| Compound | Symmetry | System | Theory | μ_p (full-matrix-element calculation) [cm² V⁻¹ s⁻¹] |
|---|---|---|---|---|
| zirconium triselenide | P2_1/m, No. 11 | - | full matrix elements in PBEsol, on HSE06's bands | 65 |
| BeSiAs2 | Pmc2_1, No. 26 | carriers: holes | full matrix elements in PBEsol, on HSE06's bands | 1200 |
| orthorhombic indium monosulfide | - | - | full matrix elements in PBEsol, on HSE06's bands | 120 |